{"compound": "GaSb (gallium antimonide)", "method": "DFT-r2SCAN", "volume of the unit cell (8 atoms) [Å³]": 230.8, "volume per atom [Å³]": 28.85}
{"compound": "Zr2NTe", "space_group": "Pmm2", "method": "PET-OMAD-S (machine-learned potential)", "volume of the conventional unit cell [Å³]": 71.66, "number of atoms in the cell": 4}
{"compound": "Sr4Pt", "space_group": "P2/m", "method": "DFT-PBEsol", "unit cell volume [Å³]": 218.4, "number of formula units Z": 1}
{"compound": "ZrTiTaN3", "space_group": "P3m1", "method": "DFT-PBE", "conventional cell volume [Å³]": 65.05, "number of formula units Z": 1}
{"compound": "Zr4BeP", "space_group": "I422", "method": "DFT-r2SCAN", "unit cell volume (Z = 2) [Å³]": 220.3, "volume per atom [Å³]": 18.36}
{"compound": "Na6CaSe4", "space_group": "P6_3mc", "method": "r2SCAN+rVV10", "unit-cell volume [Å³]": 588.3, "number of atoms in the cell": 22}
{"compound": "K2Li2TiS4", "space_group": "C222", "method": "SevenNet-0 (machine-learned potential)", "unit cell volume [Å³]": 447.0, "number of formula units Z": 2, "volume per atom [Å³]": 24.83}
{"compound": "BiPCl", "space_group": "C2/m", "method": "r2SCAN+rVV10", "cell volume V (12 atoms) [Å³]": 318.5}
{"compound": "In6Al6SbAs11", "space_group": "P222_1", "method": "r2SCAN+rVV10", "volume of the unit cell (48 atoms) [Å³]": 1233, "volume per atom [Å³]": 25.69}
{"compound": "ZrSn2S2Se4", "space_group": "P-3m1", "method": "rVV10", "volume of the unit cell (9 atoms) [Å³]": 229.7}
{"compound": "alpha-Bi2O2(SeO3)", "space_group": "Aem2", "method": "r2SCAN+D3", "volume of the unit cell [Å³]": 1012, "number of formula units Z": 8}
{"compound": "Zn4Te3Se", "space_group": "P-43m", "method": "r2SCAN+D4", "volume of the conventional unit cell [Å³]": 213.9, "number of formula units Z": 1}
{"compound": "LiCrO2 (lithium chromium oxide)", "space_group": "Cmc2_1", "method": "r2SCAN+U", "unit cell volume (Z = 8) [Å³]": 282.6}
{"compound": "Sc2AlGa3N6", "space_group": "Cm", "method": "MACE-MPA-0 (machine-learned potential)", "unit cell volume (Z = 2) [Å³]": 258.9}
{"compound": "rhombohedral arsenic tritelluride", "method": "r2SCAN+D3(BJ)", "cell volume (hexagonal axes) [Å³]": 419.9, "number of formula units Z": 3}
{"compound": "hexagonal close-packed lanthanum", "method": "DFT-PBEsol", "cell volume [Å³]": 68.82, "number of atoms in the cell": 2}